{"compound": "tetradymite-type Hf2PTe2", "method": "r²SCAN+rVV10", "formation energy [eV per atom]": -1.2}
{"compound": "α-tellurium monoiodide", "method": "the Wannier-Mott model (on r²SCAN's masses and permittivity)", "radius of the exciton by the Wannier-Mott model [Å]": 23.2, "binding energy of the exciton by the Wannier-Mott model [eV]": 0.032}
{"compound": "Ca2TiO4", "space_group": "Pbca, #61", "method": "PBEsol", "volume [Å³ per atom]": 12}
{"compound": "NaGe3P3", "space_group": "Pmc21, #26", "method": "HSE06", "theoretical least direct gap [eV]": 2.05}
{"compound": "K4Li3Be3(BF4)F12", "space_group": "P-43n, #218", "method": "PBEsol", "formation energy [eV per atom]": -3.1}
{"compound": "Y2PBr2", "space_group": "P-3m1, #164", "method": "r²SCAN", "resistivity at 300 K of a square wire 8 nm wide in r2SCAN [μΩ cm]": 37.0}
{"compound": "BiOsO4", "space_group": "P2/c", "method": "r²SCAN", "theoretical band gap [eV]": 0.8}
{"compound": "Al2In2P2AsSb", "space_group": "Pmm2", "method": "PBEsol", "remark": "doubtful", "static dielectric constant": 14}
{"compound": "CaPt2Al2", "space_group": "P4/nmm, #129", "method": "r²SCAN", "density [g/cm³]": 8.71, "energy above competing phases [meV/atom]": 6, "cohesive energy [eV/atom]": 5.23, "states at Fermi level [per eV per atom]": 0.48}
{"compound": "Li2RhIn", "space_group": "F-43m, #216", "method": "rev-vdW-DF2", "volume [Å³ per atom]": 16}
{"compound": "RbPaS3", "space_group": "Pm-3m", "method": "an optimally tuned hybrid with spin-orbit coupling", "theoretical band gap [eV]": 2.1}
{"compound": "ScAl2SbTe6", "space_group": "Pm", "method": "r²SCAN+D3", "formation energy [eV per atom]": -0.6}
{"compound": "CuCl (copper(I) chloride)", "space_group": "P42/ncm, #138", "system": "sheet, 1L", "method": "HSE06", "surface ionization energy [eV]": 6.8}
{"compound": "ScGeS", "space_group": "P4/nmm, #129", "method": "r²SCAN", "volume [Å³ per atom]": 18}
{"compound": "ordered Hf0.5Zr0.5", "system": "(11-20) film, ~8 Å thick, outermost Hf replaced by Mg", "method": "PBEsol", "theoretical band gap [eV]": 0.0}
{"compound": "GeIBr", "space_group": "Pnma", "method": "r²SCAN", "volume [Å³ per atom]": 37}
{"compound": "GaAs, doped with 10^19.15 cm⁻³ Be, grown at 1000 °C with anion share 0.3", "method": "r²SCAN", "log10 of the holes per cm³": 19.15, "log10 of the compensating charge per cm³": 12.41, "log10 of the solubility per cm³": 20.51, "supersaturation [eV]": -0.752}
{"compound": "Heusler LiAg2In", "space_group": "Fm-3m, #225", "method": "r²SCAN", "net magnetic moment [μB per atom]": 0.0}
{"compound": "BeHgS2", "space_group": "P-4m2, #115", "method": "PBEsol", "lowest optical phonon at the zone centre (negative if imaginary) [cm⁻¹]": 66.15}
{"compound": "MnBe2", "space_group": "Fd-3m, #227", "method": "PBE", "formation energy [eV per atom]": -0.2}
{"compound": "chalcopyrite silver aluminum selenide", "method": "r²SCAN+rVV10", "shear modulus [GPa]": 16, "Young's modulus [GPa]": 44}
{"compound": "TaSi2C3", "space_group": "P3m1", "method": "PET-OMat-S (machine-learned potential)", "bulk modulus [GPa]": 197}
{"compound": "Nb3Ir", "space_group": "Pm-3n, #223", "system": "cell parameters taken from Nb3Au", "method": "r²SCAN", "density of states within about 0.2 eV of the Fermi level [states/eV per atom]": 0.561}
{"compound": "Si: the Si(001) surface with 2 Sn and 2 H added, structure 32de52", "method": "r²SCAN", "energy from the start [eV]": -0.73}
{"compound": "Ca2InSbSe4", "space_group": "Cmmm", "method": "HSE06", "theoretical band gap [eV]": 0.0}
{"compound": "CsY(TeO3)2", "space_group": "P-3, #147", "method": "r²SCAN+rVV10", "formation energy [eV per atom]": -1.9}
{"compound": "KLiSiF6", "space_group": "F-43m", "method": "r²SCAN+rVV10", "theoretical band gap [eV]": 8.9}
{"compound": "zinc-blende SiGe", "space_group": "F-43m", "system": "at 2 GPa", "expt.": "Si0.5Ge0.5 (alloy, amorphous): optical gap = 1.45 eV (film, hydrogenated a-Si,Ge:H, about 50 at.% Ge, glow discharge, Tauc plot)", "method": "PBEsol", "theoretical band gap [eV]": 0.4}
{"compound": "hexagonal FeGe", "space_group": "P6/mmm", "method": "r²SCAN", "formation energy [eV per atom]": 0.0}
{"compound": "Pd2AuSbSn", "space_group": "P3m1, #156", "method": "PET-MAD-S 1.6 (machine-learned potential)", "lowest optical phonon at the zone centre (negative if imaginary) [cm⁻¹]": 40.44}
{"compound": "TaTi3C4", "space_group": "Pm-3m, #221", "method": "PBEsol", "longitudinal speed of sound in a polycrystal [km/s]": 8.661, "transverse speed of sound in a polycrystal [km/s]": 5.256, "elastic Debye temperature [K]": 797.2}
{"compound": "Na3LaBi2", "space_group": "P-3m1", "method": "r²SCAN+rVV10", "energy above competing phases [meV/atom]": 33}